DFT results

When Zn vacancy in MgZn3S4 in P-43m is calculated with HSE06 (remark: further charges may be stable), the transition level above valence band (0/-2) is 1.25 eV and the transition level below conduction band (0/-2) is 2.32 eV.
When K at an interstitial site in amorphous aluminum-hafnium-oxygen (25 at.% Al, 12.5 at.% Hf and 62.5 at.% O) (site-averaged) is calculated with HSE06 (remark: this method failed its lab check; a learned potential made the glass; the carrier often lies away from the defect), the transition level above valence band (+1/0) is 5.09 eV and the transition level below conduction band (+1/0) is 0.64 eV.
When O vacancy in CaGe2O5 in P-1 (site 2i at 0.07 0.93 0.25) is calculated with HSE06 (remark: further charges may be stable), the transition level above valence band (+2/0) is 3.02 eV, the transition level below conduction band (+2/0) is 1.60 eV, the transition level above valence band (0/-2) is 4.18 eV and the transition level below conduction band (0/-2) is 0.44 eV.
When a pair made of a Sc-on-Hf substitution and an Al-on-Hf substitution in ordered Hf₀.₅Zr₀.₅O₂ in Pc (compositionally ordered alloy) is calculated with PBE0 (remark: the host may rearrange around Al_Hf–Sc_Hf(0)), the transition level above valence band (0/-2) is 1.97 eV.
When a vacant N site in triclinic Mg4 N4 Ti1 in P1̄ (2i position, fractional coordinates 0.34, 0.32, 0.53) is calculated with r2SCAN with HSE06 band edges, the transition level above valence band (+3/+2) is 0.44 eV, the transition level below conduction band (+3/+2) is 2.35 eV, the transition level above valence band (+2/+1) is 1.32 eV, the transition level below conduction band (+2/+1) is 1.47 eV, the transition level above valence band (+1/0) is 2.59 eV and the transition level below conduction band (+1/0) is 0.19 eV.
When Y vacancy in YAl3N4 in Cm is calculated with r2SCAN with HSE06 band edges (remark: further charges may be stable), the transition level above valence band (-2/-3) is 3.04 eV and the transition level below conduction band (-2/-3) is 0.67 eV.
We ran r2SCAN with HSE06 band edges on a Li-on-Mg substitution in tetragonal Ag2 Ge1 Mg1 S4 in I4̄ (remark: further charges may be stable) and found that its transition level above valence band (0/-1) is 0.51 eV and its transition level below conduction band (0/-1) is 1.91 eV.
When K on Ba's site in BaCa(CO3)2 in P21/m is calculated with r2SCAN with HSE06 band edges (remark: further charges may be stable), the transition level above valence band (0/-1) is 1.48 eV and the transition level below conduction band (0/-1) is 5.25 eV.
We ran r2SCAN with HSE06 band edges on H at an interstitial site in hexagonal YInO₃ in P6₃cm and found that its transition level above valence band (+1/-1) is 3.29 eV and its transition level below conduction band (+1/-1) is 0.27 eV.
When a Mn-on-Ca substitution in chromatite (CaCrO₄) is calculated with r2SCAN with HSE06 band edges, the transition level above valence band (+2/+1) is 0.29 eV, the transition level below conduction band (+2/+1) is 3.41 eV, the transition level above valence band (+1/0) is 1.84 eV and the transition level below conduction band (+1/0) is 1.86 eV.
We ran HSE06 on Tm on Ba's site in BaZr4(PO4)6 in R-3 (remark: 4f levels left out) and found that its transition level above valence band (+1/0) is 5.55 eV, its transition level below conduction band (+1/0) is 0.88 eV, its transition level above valence band (0/-1) is 6.04 eV and its transition level below conduction band (0/-1) is 0.38 eV.
When antisite Y on the Ru sublattice in cubic H6 Na1 Ru1 Y1 in F4̄3m is calculated with r2SCAN with HSE06 band edges (remark: further charges may be stable), the transition level above valence band (+1/0) is 3.24 eV and the transition level below conduction band (+1/0) is 0.71 eV.
We ran r2SCAN on Al on Si's site next to Hf on Si's site in β-Si3N4 in P63/m and found that its transition level above valence band (0/-1) is 0.25 eV.
When a vacant Se site in orthorhombic Hg2 Mg1 Se3 in Imm2 (crystallographic site 4d, (x, y, z) = (0, 0.16, 0.25)) is calculated with HSE06 (remark: further charges may be stable), the transition level above valence band (+2/+1) is 0.95 eV, the transition level below conduction band (+2/+1) is 0.02 eV, the transition level above valence band (+1/0) is 0.97 eV and the transition level below conduction band (+1/0) is 0.00 eV.
When H at an interstitial site in orthorhombic Ba1 O5 Si2 in Pnma is calculated with r2SCAN with HSE06 band edges, the transition level above valence band (+1/-1) is 4.40 eV and the transition level below conduction band (+1/-1) is 2.21 eV.
We ran r2SCAN with HSE06 band edges on interstitial H in Na8GeAs4 in Fd-3m (remark: further charges may be stable) and found that its transition level above valence band (+1/-1) is 0.68 eV and its transition level below conduction band (+1/-1) is 0.02 eV.